First-principles data

tetragonal zirconium vanadium germanide ZrVGe (I4/mmm, #139) by r²SCAN => unit-cell volume 202.6 Å³, number of atoms in the cell 12
tetragonal Ti₃TaCN₃ (P4/mmm, #123) by mBEEF => unit-cell volume (8 atoms) 78.86 Å³
monoclinic LiGe₂BN₄ (Pc, #7) by r²SCAN => unit-cell volume 148.0 Å³, number of atoms in the cell 16, volume per atom 9.250 Å³
hexagonal ScZn₂Se₃F (P-6m2, #187) by r²SCAN => unit-cell volume (7 atoms) 123.1 Å³
SiSn (P4122) by r²SCAN => unit-cell volume 215.6 Å³, number of formula units Z 4
orthorhombic tantalum cobalt aluminum arsenide Ta₂Co₂AlAs (Pmm2, #25) by HSE06 => unit-cell volume 90.23 Å³, number of formula units Z 1, volume per atom 15.04 Å³
cubic intermetallic YMg₃ (Pm-3m, #221) by r²SCAN => unit-cell volume (4 atoms) 101.6 Å³
CuPt-ordered Ga2SbAs (R3m) by PET-MAD-S 1.6 (machine-learned potential) => unit-cell volume (hexagonal axes) 310.0 Å³, number of atoms in the cell 12
cubic intermetallic Ta₂MoLi (Fm-3m, #225) by r²SCAN => unit-cell volume 259.7 Å³, number of atoms in the cell 16, volume per atom 16.23 Å³
Zr2Ag3Au2 (Cmmm) by r²SCAN => unit-cell volume 261.0 Å³, number of atoms in the cell 14
orthorhombic GeSiO₄ (Cmmm, #65) by PBEsol+U => unit-cell volume 105.1 Å³, number of formula units Z 2
orthorhombic gallium hafnium oxide Ga₂HfO₅ (Cmcm, #63) by r²SCAN => unit-cell volume (32 atoms) 382.7 Å³, volume per atom 11.96 Å³
CsCl-type LiPb by r2SCAN+rVV10 => unit-cell volume (Z = 1) 43.57 Å³
orthorhombic YRu₂BP (Cmcm, #63) by PET-OMAD-S (machine-learned potential) => unit-cell volume (20 atoms) 292.4 Å³
orthorhombic intermetallic Mn₂Fe₃Ni₃ (Pmm2, #25) by MEAM (force field) => unit-cell volume 93.90 Å³, number of atoms in the cell 8
hexagonal intermetallic RuOs₃ (P6₃/mmc, #194) by r²SCAN => unit-cell volume (Z = 2) 111.0 Å³